Simulation summary

Task: estimate the r2SCAN meta-GGA result for Ge1 Sc1 Ta6 in Pmmm, orthorhombic.
Answer: unit cell volume (8 atoms) 144.2 Å³ and volume per atom 18.02 Å³

Task: estimate the SevenNet-0 (machine-learned potential) result for B1 Ga1 P2 in R3m, rhombohedral.
Answer: unit cell volume (hexagonal axes) 187.6 Å³, number of atoms in the cell 12 and volume per atom 15.63 Å³

Task: estimate the r2SCAN meta-GGA result for Ag2 Cd1 Ge1 S4 in I-4, tetragonal.
Answer: unit cell volume 369.0 Å³ and number of atoms in the cell 16

Task: estimate the r2SCAN+rVV10 result for Co1 S6 Ti1 W2 in Pmmn, orthorhombic.
Answer: unit cell volume (Z = 8) 1302 Å³ and volume per atom 16.28 Å³

Q: What does PET-OMat-S (machine-learned potential) give for Y2NiZnO6 in C2/m?
A: The unit cell volume is 222.1 Å³, the number of atoms in the cell is 20 and the volume per atom is 11.10 Å³.

Q: What does revPBE+D3 give for I1 Sb1 Te1 in C2/m, monoclinic?
A: The unit cell volume is 397.9 Å³ and the number of formula units Z is 4.

Q: What does DFT-LDA give for BiSbSe3 in Pmn21?
A: The unit cell volume is 532.1 Å³ and the number of atoms in the cell is 20.

Q: What does optB88-vdW give for Ru5 Si4 Ta1 in P4/mmm, tetragonal?
A: The unit cell volume is 134.2 Å³ and the number of formula units Z is 1.

Task: estimate the HSE06 hybrid DFT result for Cd2 Cu1 Ga1 S4 in I-4, tetragonal.
Answer: unit cell volume 351.9 Å³ and number of atoms in the cell 16

Task: estimate the PBE+U result for Ba1 Mn3 O7 in Pmmn, orthorhombic.
Answer: unit cell volume (22 atoms) 336.4 Å³

Task: estimate the DFT (PBE) result for ordered Hf1.5Ti0.5CN in P4mm, tetragonal.
Answer: unit cell volume 93.72 Å³ and number of atoms in the cell 8

Q: What does PET-OMat-S (machine-learned potential) give for Ag1 Cl6 K2 Sb1 in Fm-3m, cubic?
A: The unit cell volume (40 atoms) is 1224 Å³ and the volume per atom is 30.61 Å³.